First-principles data

[HSE06] cubic MgO2, F_O (remark: further charges may be stable): transition level above valence band (0/-1) = 2.64 eV, transition level below conduction band (0/-1) = 3.71 eV
[r2SCAN] Yb2BeSi3 (space group Fmmm): mean Bader charge (Yb) = 1.38 e, mean Bader charge (Be) = 1.28 e, mean Bader charge (Si) = -1.35 e
[r2SCAN] ScRuC2 (space group P4/nmm), on the lattice of ScFeC2: density of states within about 0.2 eV of the Fermi level = 0.393 states/eV per atom, shear modulus (Hill average) = 110.7 GPa, Young's modulus (Hill average) = 299.3 GPa, elastic constant C11 = 514.8 GPa, elastic constant C12 = 350.1 GPa, elastic constant C13 = 191.0 GPa
[r2SCAN] monoclinic UCaBa2O6 (space group P2_1/c), temperature: 300 K: frequency below which heat is carried in 100 nm grains (50%) = 55 cm-1, frequency below which heat is carried in 100 nm grains (90%) = 445 cm-1